Calculations on NbTa3C4 [Cmmm] with PET-OMat-S (machine-learned potential) yield a volume of the unit cell of 180.4 Å³ and a number of formula units Z of 2.
With PET-OMat-S (machine-learned potential), we obtain for Al2Pd4YLa [P-6m2] a volume of the unit cell of 160.5 Å³ and a number of formula units Z of 1.
With DFT (LDA), we obtain for ZrTe3 [P21/m] a volume of the unit cell (Z = 2) of 222.6 Å³.
Calculations on In6P3Sb2As [C2/m] with GAM yield a volume of the unit cell of 615.8 Å³, a number of atoms in the cell of 24 and a volume per atom of 25.66 Å³.
Calculations on Zn2Hf3Y2 [R3m] with DFT (r2SCAN) yield a volume of the unit cell (hexagonal axes, Z = 3) of 469.8 Å³.
Calculations on chromic arsenate (CrAsO4) [I4_1md] with r2SCAN+U yield a volume of the unit cell of 230.4 Å³, a number of formula units Z of 4 and a volume per atom of 9.600 Å³.
Calculations on Mo2WReP4I4 [Pm] with optB86b-vdW yield a volume of the unit cell (12 atoms) of 263.9 Å³ and a volume per atom of 21.99 Å³.
Calculations on Ca6Sr5 [Immm] with DFT (r2SCAN) yield a volume of the unit cell of 1107 Å³, a number of formula units Z of 2 and a volume per atom of 50.33 Å³.